Simulation summary

Crystal, Space group, Case, Theory, Result
SnCd3SeTe3, R3m, using the SnGe3SeTe3 cell parameters, PBEsol, average nearest-neighbour interatomic distance 2.935 Å; average Cd-site bond length (first coordination sphere) 2.926 Å
CuZn2Al intermetallic, I4/mmm, "(100)-oriented surface, film 5.6 angstroms in thickness", r2SCAN, average nearest-neighbour interatomic distance 2.606 Å; z_max − z_min of the slab's atomic positions 3.931 Å; minimum interatomic distance 2.474 Å
Ga3Al2P5, Imm2, "(010) surface, 9.6 Å film", HSE06, average nearest-neighbour interatomic distance 2.343 Å; z_max − z_min of the slab's atomic positions 8.088 Å; minimum interatomic distance 2.320 Å
Zr2Cu2GeSiSb2, P-4m2, on the lattice of Zr2Cu2GeSiAs2, r2SCAN, average nearest-neighbour interatomic distance 2.618 Å; average nearest-neighbor distance at the 8-coordinate Sb site 2.672 Å
Pt2Ag3 intermetallic, I4/mmm, "(101)-oriented surface, film 8.3 angstroms in thickness", r2SCAN, average nearest-neighbour interatomic distance 2.718 Å; z_max − z_min of the slab's atomic positions 7.235 Å; minimum interatomic distance 2.571 Å
Ge3Bi2Te6, R-3m, "[1-100], [0001] shear strain component = +5.4%", r2SCAN+rVV10, average nearest-neighbour interatomic distance 2.990 Å; shortest center-to-vertex distance in the Te coordination polyhedron 2.956 Å; distance from Te to its farthest first-shell neighbor 3.266 Å
Ti2WRh, P4/mmm, "(110) surface, 6.6 Å film", r2SCAN, average nearest-neighbour interatomic distance 2.643 Å; z_max − z_min of the slab's atomic positions 4.365 Å; minimum interatomic distance 2.585 Å
MnNi6Cd intermetallic, P4/mmm, using the MnNi6Zn cell parameters, PBEsol, average nearest-neighbour interatomic distance 2.422 Å; average nearest-neighbor distance at the 12-coordinate Cd site 2.521 Å